1. R3m GeTe(11-20) on Pnma YF3(010): r2SCAN+rVV10 work of separation per unit area 0.222 J m-2, shortest distance across the interface 2.89 angstrom, interface dipole Δ 0.0971 eV
2. MoS2(0001) (P63/mmc) on LaAlO3(0001) (R-3c): r2SCAN+rVV10 work of separation per unit area 0.38 J m-2, shortest distance across the interface 2.99 angstrom, interface dipole Δ 0.08 eV
3. GaP(110) (F-43m) on MoS2(0001) (R3m): r2SCAN+rVV10 work of separation per unit area 0.264 J m-2, shortest distance across the interface 3.37 angstrom, interface dipole Δ -0.0798 eV
4. RbTbS2(10-14) (R-3m) on BaTiO3(11-20) (R3m): r2SCAN+rVV10 work of separation per unit area 0.959 J m-2, shortest distance across the interface 2.21 angstrom, interface dipole Δ 0.116 eV
5. CdS(110) (F-43m) on OsAs2(010) (Pnnm): r2SCAN+rVV10 work of separation per unit area 0.618 J m-2, shortest distance across the interface 2.22 angstrom, interface dipole Δ 0.137 eV
6. PdSb2(100) (Pa-3) on MgO(100) (Fm-3m): r2SCAN+rVV10 (remark: this method failed a lab check: work of separation) work of separation per unit area 0.40 J m-2
7. Pnma CuSbS2(100) on R-3 SbI3(10-11): r2SCAN+rVV10 work of separation per unit area 0.28 J m-2, shortest distance across the interface 2.55 angstrom, interface dipole Δ 0.01 eV
8. Ca3SnO(100) (Pm-3m) on B(01-12) (R-3m): r2SCAN+rVV10 work of separation per unit area 1.93 J m-2, shortest distance across the interface 1.43 angstrom
9. Sc2O3(100) (Ia-3) on CaO2(001) (I4/mmm): r2SCAN+rVV10 work of separation per unit area 1.28 J m-2, shortest distance across the interface 2.07 angstrom, interface dipole Δ -0.16 eV
10. Al(001) on B-ended VB2(0001) (aluminium diboride structure): r2SCAN+rVV10 interface separation energy 3.16 J m-2, work of adhesion (limited to the metal's work of cohesion) 2.39 J m-2, Young's contact angle 0 deg, interface spacing 1.87 angstrom
11. La3TaO7(110) (Cmcm) on YOF(0001) (R-3m): r2SCAN+rVV10 work of separation per unit area 0.80 J m-2, shortest distance across the interface 2.19 angstrom, interface dipole Δ -0.50 eV
12. film of Rh(111) on TiN(110) (rock salt structure): r2SCAN+rVV10 interface separation energy 4.17 J m-2, work of adhesion (limited to the metal's work of cohesion) 4.17 J m-2, Young's contact angle 56 deg, interface spacing 2.03 angstrom
13. TbHg(111) (Pm-3m) on PdTe2(0001) (P-3m1): r2SCAN+rVV10 work of separation per unit area 2.37 J m-2, shortest distance across the interface 2.88 angstrom, contact potential difference Φ(TbHg) − Φ(PdTe2) -2.05 eV
14. Al3Sc(111) on ZrC(001) (rock salt structure): r2SCAN+rVV10 interface separation energy 2.09 J m-2, work of adhesion (limited to the metal's work of cohesion) 2.09 J m-2, Young's contact angle 67 deg, interface spacing 2.44 angstrom
15. Fm-3m PbF2(111) on P63/mmc BN(0001): r2SCAN+rVV10 work of separation per unit area 0.348 J m-2, shortest distance across the interface 2.87 angstrom, interface dipole Δ 0.0959 eV
16. Ni2B(110) (I4/mcm) on MnPt(110) (P4/mmm): r2SCAN+rVV10 work of separation per unit area 3.96 J m-2, shortest distance across the interface 2.21 angstrom, contact potential difference Φ(Ni2B) − Φ(MnPt) 0.698 eV
17. P63/mmc WSe2(0001) on F-43m LiAlGe(110): r2SCAN+rVV10 work of separation per unit area 0.32 J m-2, shortest distance across the interface 2.81 angstrom, interface dipole Δ 0.08 eV
18. RbNdS2(10-14) (R-3m) on CuInSe2(110) (I-42d): r2SCAN+rVV10 work of separation per unit area 0.562 J m-2, shortest distance across the interface 2.20 angstrom, interface dipole Δ -1.33 eV
19. CoPt(100) (P4/mmm) on Al2O3(100) (C2/m): r2SCAN+rVV10 (remark: this method failed a lab check: work of separation) work of separation per unit area 0.76 J m-2
20. MoTe2(0001) (P63/mmc) on Cu2O(111) (Pn-3m): r2SCAN+rVV10 work of separation per unit area 0.66 J m-2, shortest distance across the interface 2.62 angstrom, interface dipole Δ -0.66 eV
21. InGaAs2(112) (P-4m2) [zincblende (110)] on Sr2NBr(10-14) (R-3m): r2SCAN+rVV10 work of separation per unit area 0.73 J m-2, shortest distance across the interface 2.24 angstrom, interface dipole Δ 2.06 eV
22. BaS(100) (Fm-3m) on MgO(100) (Fm-3m): r2SCAN+rVV10 work of separation per unit area 0.457 J m-2, shortest distance across the interface 2.85 angstrom, interface dipole Δ -0.183 eV
23. Pm-3m FeCo(110) on Im-3m Mo(110): r2SCAN+rVV10 work of separation per unit area 5.09 J m-2, shortest distance across the interface 2.55 angstrom, contact potential difference Φ(FeCo) − Φ(Mo) 0.51 eV
24. PtGe(011) (Pnma) on BeSiN2(100) (Pna21): r2SCAN+rVV10 (remark: this method failed a lab check: work of separation) work of separation per unit area 1.78 J m-2